RhSn2 (I4/mcm) by rev-vdW-DF2 -> cell volume V (Z = 4) 239.0 Å³
Zn2I5Cl (Pmma) by r2SCANh -> cell volume V (16 atoms) 633.9 Å³, volume per atom 39.62 Å³
AgVS2 (P63/mmc, No. 194) by MACE-MPA-0 (machine-learned potential) -> cell volume V 139.6 Å³, number of atoms in the cell 8, volume per atom 17.44 Å³
Sr2Pd4As3Pb (P-4m2, No. 115) by DFT-PBEsol -> cell volume V (Z = 1) 206.0 Å³
SnSi3O8 (Cmmm) by MACE-MPA-0 (machine-learned potential) -> cell volume V (24 atoms) 219.4 Å³
CaYPtSi3 (Imm2) by DFT-r2SCAN -> cell volume V 235.9 Å³, number of atoms in the cell 12
PbPuV2O8 (C2/m, No. 12) by DFT-r2SCAN -> cell volume V 391.9 Å³, number of formula units Z 2
chalcopyrite CuGaTe2 by HSE12s -> cell volume V (16 atoms) 444.4 Å³